{"compound": "Y2CoNi4Si3", "space_group": "P-4m2", "method": "PBEsol", "remark": "doubtful; another spin order may be lower", "net magnetic moment [μB/formula unit]": 2.06}
{"compound": "TiTa2Os2", "space_group": "I4/mmm", "method": "PBE", "net magnetic moment [μB/formula unit]": 0.00}
{"compound": "LiVF6", "space_group": "R-3", "method": "r2SCAN", "net magnetic moment [μB/formula unit]": 0.00}
{"compound": "Na6CuPt2O6", "space_group": "Immm", "method": "r2SCAN", "remark": "the magnetic order is undecided", "net magnetic moment [μB/formula unit]": 1.00}
{"compound": "layered LiNbO2", "method": "HSE06", "net magnetic moment [μB/formula unit]": 0.00}
{"compound": "Cr2SbTe2", "space_group": "P63/mmc", "method": "LDA", "remark": "another spin order may be lower", "net magnetic moment [μB/formula unit]": 5.43}
{"compound": "LuCoSi2", "space_group": "Cmcm", "method": "r2SCAN", "net magnetic moment [μB/formula unit]": 0.00}
{"compound": "Hf3Tl", "space_group": "I4/mmm", "method": "r2SCAN", "net magnetic moment [μB/formula unit]": 0.00}
{"compound": "PbCu2SiTe4", "space_group": "P3121", "method": "r2SCAN", "net magnetic moment [μB/formula unit]": 0.00}
{"compound": "Co3Zn", "space_group": "P-6m2", "method": "r2SCAN+rVV10", "remark": "another spin order may be lower", "net magnetic moment [μB/formula unit]": 5.22}
{"compound": "ScNbBO", "space_group": "Cmcm", "method": "PBE", "net magnetic moment [μB/formula unit]": 0.00}
{"compound": "TlMgCl3", "space_group": "Pnma", "method": "r2SCAN+rVV10", "net magnetic moment [μB/formula unit]": 0.00}
{"compound": "CsCoScSe3", "space_group": "Cmcm", "method": "r2SCAN+rVV10", "net magnetic moment [μB/formula unit]": 0.00}
{"compound": "BaPb3SnS5", "space_group": "R3m", "method": "r2SCAN+rVV10", "net magnetic moment [μB/formula unit]": 0.00}
{"compound": "NiSnO3", "space_group": "R3c", "method": "r2SCAN+U", "net magnetic moment [μB/formula unit]": 0.00}
{"compound": "In4S3", "space_group": "Pnnm", "method": "r2SCAN", "net magnetic moment [μB/formula unit]": 0.00}